With r²SCAN, we obtain for CaPd$_{4}$Ag$_{2}$ (space group No. 139) a bare intraband plasma frequency ħω_p of 4.18 eV, a minimum unscreened plasma energy over polarizations of 3.87 eV, a position of the lowest plasmon resonance of 7.41 eV, a localized surface plasmon resonance quality factor −ε$_{1}$/ε$_{2}$ at 633 nm of 0.06, a solar absorptance α$_{s}$ (opaque) of 43 % and a visible light transmittance of a 10 nm film of 33 %. With HSE06, we obtain for an oxygen vacancy in Sr$_{2}$B$_{5}$O$_{9}$(OH)·H$_{2}$O (space group No. 1) (site 1a at 0.44 0.85 0.92) (remark: further charges may be stable) an E(2+/0) - E$_{VBM}$ of 3.88 eV and an E$_{CBM}$ - E(2+/0) of 3.07 eV. Calculations on Ca$_{4}$LaO(BO$_{3}$)$_{3}$ (space group No. 8) with MS2 yield an elastic constant C$_{33}$ of 157 GPa, an elastic constant C$_{44}$ of 33.1 GPa and an elastic constant C$_{66}$ of 49.2 GPa. With r²SCAN, we obtain for ordered Ba$_{1.5}$Sr$_{0.5}$CaMoO$_{6}$ (space group No. 115) a density of 5.49 g/cm3, an energy above the convex hull of competing phases of 18 meV per atom and an atomization energy per atom of 5.79 eV per atom. Calculations on Nd2TeS2 (space group P-3m1) with r2SCAN+rVV10 yield a G of 25.1 GPa, a modulus of elasticity of 66.5 GPa, a ν of 0.33, a density of 5.55 g/cm3, an inverse volume compressibility of 63.2 GPa and a universal anisotropic index of 0.86. Calculations on C$_{15}$H$_{11}$ClN$_{4}$ (space group No. 2) with r2SCAN+rVV10 yield a ΔE(VB1–VB2) of 0.13 eV. With r2SCAN+U, we obtain for K$_{3}$Na$_{3}$CoF$_{8}$ (space group No. 166) a magnetic polarization J of 0.15 T. Calculations on Cs$_{4}$HI$_{2}$Br (space group No. 10) with r2SCAN+rVV10 yield a density of states effective mass for electrons of 0.87 m_0, an electron effective density of states (Nc) at 300 K of 2e+19 per cm³, a ΔE to next CB of 0.00 eV, a hole eff. mass of 12 m_0, a m$_{dh}$* of 8.7 m_0 and a 300 K effective density of valence-band states N$_{V}$ of 6.5e+20 per cm³. Calculations on NaSrCrO$_{4}$ (space group No. 11) with HSE06 yield a theoretical E$_{g}$ of 2.49 eV. With r2SCAN+U+rVV10, we obtain for Ag$_{2}$MnBr$_{5}$ (space group No. 8) a minimum manganese–bromine bond distance d$_{min}$ of 2.58 angstrom and a minimum silver–bromine bond distance d$_{min}$ of 2.63 angstrom. Calculations on a titanium vacancy in layered perovskite Ca$_{3}$Ti$_{2}$O$_{7}$ with r2SCAN with HSE06 band edges (remark: further charges may be stable) yield an unpaired electron count at charge +4 of 0.00, an unpaired electron count at charge +2 of 0.00, an unpaired electron count at charge +1 of 1, an unpaired electron count at charge 0 of 0.00 and an unpaired electron count at charge -4 of 0.00. Calculations on the AlAs$_{1-x}$P$_{x}$ (x = 0.1875)–GaAs$_{1-x}$P$_{x}$ (x = 0.6875) heterointerface on GaAs(001) with HSE06 + SOC yield a conduction band offset of GaAs$_{0.3125}$P$_{0.6875}$ with respect to AlAs$_{0.8125}$P$_{0.1875}$ of 0.167 eV, a valence band offset of AlAs$_{0.8125}$P$_{0.1875}$ with respect to GaAs$_{0.3125}$P$_{0.6875}$ of -0.470 eV, a theoretical E$_{g}$(AlAs$_{0.8125}$P$_{0.1875}$) of 1.959 eV and a theoretical E$_{g}$(GaAs$_{0.3125}$P$_{0.6875}$) of 1.656 eV. Calculations on TlPb4Sb3O13 (space group R3m) with r²SCAN yield a formation energy from the elements of -1.43 eV per atom. Calculations on Sc$_{4}$AsO$_{4}$ (space group No. 87) with PBEsol yield a formation energy from the elements of -2.87 eV per atom. With r²SCAN, we obtain for ScZn2 (space group P-62m) an interband imaginary permittivity ε″ at 0.5 eV of 76, an interband imaginary permittivity ε″ at 0.75 eV of 29, an interband imaginary permittivity ε″ at 1 eV of 30, an interband imaginary permittivity ε″ at 1.25 eV of 30, an interband imaginary permittivity ε″ at 1.5 eV of 26 and an interband imaginary permittivity ε″ at 2 eV of 23. Calculations on the Pd9Mn2Y(101) surface (space group P4/mmm) with r²SCAN yield an E$_{surf}$ of 1.73 J m⁻². Calculations on the Zr$_{6}$CuTe$_{2}$ (10$\bar{1}$0) surface (space group No. 189) (terminated by Zr over Te) with r²SCAN yield a mean tensile surface stress (τ$_{11}$ + τ$_{22}$)/2 of 0.6 N/m. Calculations on the Na$_{2}$Se$_{2}$ (10$\bar{1}$0) surface (space group No. 194) (terminated by Na (out of NaSe$_{2}$) over 2 Se (out of NaSe$_{2}$) and 2 Na) with r2SCAN+rVV10 yield an outward relaxation of surface Na atoms relative to the slab center of -0.27 angstrom. Calculations on a hydrogen vacancy in K$_{2}$HfH$_{6}$ (space group No. 189) (site 3g at 0.69 0 0.5) with HSE06 yield an E(+/0) - E$_{VBM}$ of 2.86 eV, an E$_{CBM}$ - E(+/0) of 2.03 eV, an E(0/-) - E$_{VBM}$ of 4.64 eV and an E$_{CBM}$ - E(0/-) of 0.24 eV. Calculations on CuZrO3 (space group Imm2) with a learned potential, on a structure that the potential relaxed and DFT didn't yield a volume after relaxation with a machine-learning interatomic potential instead of DFT of 11.64 Å³ per atom, an E$_{f}$ (MLIP energy and geometry, not DFT-relaxed) of -2.442 eV per atom and an energy relative to competing phases from a machine-learning potential, on a geometry optimized with the potential but not with DFT of 148 meV per atom. Calculations on the CuPt2B(101) surface (space group Pnma) with r²SCAN yield an E$_{surf}$ of 1.49 J m⁻². With HSE06, we obtain for N vacancy in Hf2N2Se (space group P63/mmc) (remark: further charges may be stable) an E(3+/2+) - E$_{VBM}$ of 0.24 eV, an E$_{CBM}$ - E(3+/2+) of 1.23 eV, an E(2+/+) - E$_{VBM}$ of 0.40 eV, an E$_{CBM}$ - E(2+/+) of 1.07 eV, an E(+/0) - E$_{VBM}$ of 1.46 eV and an E$_{CBM}$ - E(+/0) of 0.01 eV. Calculations on BaGa$_{2}$Si$_{2}$O$_{8}$ (space group No. 15) with r²SCAN yield a density of 3.99 g/cm3, an energy above the convex hull of competing phases of 10 meV per atom and an atomization energy per atom of 5.84 eV per atom. With r²SCAN, we obtain for BaMgCuGa (space group R3m) an interband imaginary permittivity ε″ at 3 eV of 10 and an interband imaginary permittivity ε″ at 5 eV of 4.4. Calculations on ZrAgAl (space group P-6m2) (+0.75% uniaxial strain along [0001]) with HSE06 (remark: without LO-TO splitting) yield a highest-frequency Γ mode without LO–TO splitting of 305 cm⁻¹. Calculations on holes in CuScHfS$_{4}$ (space group No. 74) with HSE06 + SOC yield a Seebeck coefficient (1e+18 cm⁻³ doping, 900 K) of 580 μV/K, a Seebeck coefficient (1e+19 cm⁻³ doping, 900 K) of 484 μV/K, a Seebeck coefficient (1e+20 cm⁻³ doping, 900 K) of 292 μV/K and a Seebeck coefficient (1e+21 cm⁻³ doping, 900 K) of 122 μV/K. With r2SCAN+U, we obtain for Ca2Cr2O5 (space group Ima2) (at 600 K) a median MFP of heat-carrying phonons of 5.4 nm, a median v$_{g}$ of heat-carrying phonons of 3.4 km/s and a median phonon scattering time for heat-carrying modes of 1.5 ps. With r²SCAN, we obtain for BaMg2GaSi (space group I4mm) an intraband plasma frequency Ω$_{p}$ of 3.7 eV, a r.m.s. band velocity at the Fermi level of 0.65 ×10⁶ m/s, a density of states at the Fermi level for both spins of 0.31 per eV per atom, a dimensionless electron–phonon coupling (EPC) strength λ of 0.26, a transport electron-phonon coupling constant of 0.26 and an energy below which phonons contribute 50% of the transport coupling constant λ$_{tr}$ of 14 meV. With r2SCAN+rVV10, we obtain for YTeI (space group No. 59) a bulk-to-shear modulus ratio of 1.51, a longitudinal sound velocity v$_{L}$ of 2.86 km/s, a transverse elastic wave velocity v$_{t}$ of 1.70 km/s, a mean sound speed of 1.88 km/s, a Debye temperature of 166 K and a κ$_{L}$,min of 0.31 W/m·K. With r²SCAN, we obtain for MgCd$_{2}$WO$_{6}$ (space group No. 14) a formation energy relative to the convex hull of 13 meV per atom, an atomization energy per atom of 4.97 eV per atom, a density of 7.71 g/cm3 and an E$_{form}$ (SOC) of -2.075 eV per atom. With r²SCAN, we obtain for RaGa$_{2}$ (space group No. 191) a V$_{zz}$ at the Ra nucleus of -20.6 ×10²¹ V/m², a η$_{Q}$(Ra) of 0.00, a V$_{zz}$ at the Ga nucleus of 4.67 ×10²¹ V/m², a η$_{Q}$(Ga) of 0.00, a magnitude of the Ga quadrupole coupling constant of 19.3 MHz and a position of the highest-frequency peak in the gallium NQR spectrum of 9.66 MHz. With r²SCAN, we obtain for Na$_{2}$Sr$_{2}$Tl (space group No. 139) an interband imaginary permittivity ε″ at 3 eV of 3.0 and an interband imaginary permittivity ε″ at 5 eV of 2.0.